{"compound": "Sc₈Se₅S", "space_group": "Immm", "method": "r2SCAN", "unit cell volume [Å³]": 603.7, "number of formula units Z": 2, "volume per atom [Å³]": 21.56}
{"compound": "Rh₅Cu₅B₂", "space_group": "F4̄3m", "method": "r2SCAN", "unit cell volume (96 atoms) [Å³]": 1118}